First-principles data

With rVV10, we obtain for trigonal ZrTi4S10 in No. 164 a unit cell volume of 303.9 Å³ and a number of formula units Z of 1. Calculations on MgCd2 in Fmmm with TM yield a unit cell volume (Z = 4) of 246.3 Å³. Calculations on monoclinic TiMoW4PtAl in No. 6 with r2SCAN-L yield a unit cell volume (Z = 1) of 125.6 Å³. Calculations on hexagonal Ti2MoC2Si in No. 187 with DFT-LDA yield a unit cell volume of 137.6 Å³ and a number of formula units Z of 2. Calculations on rhombohedral CoNi in No. 166 with PET-OMat-S (machine-learned potential) yield a unit cell volume (hexagonal axes, 6 atoms) of 64.73 Å³. Calculations on rhombohedral NaGdSe2 in No. 166 with DFT (r2SCAN) yield a unit cell volume (hexagonal axes, Z = 3) of 313.6 Å³. With PET-MAD-S 1.6 (machine-learned potential), we obtain for tetragonal V5W4 in No. 139 a unit cell volume of 263.4 Å³ and a number of formula units Z of 2. With CHGNet 0.3.0 (machine-learned potential), we obtain for CsCl-type PdLi a unit cell volume (Z = 1) of 26.93 Å³ and a volume per atom of 13.46 Å³.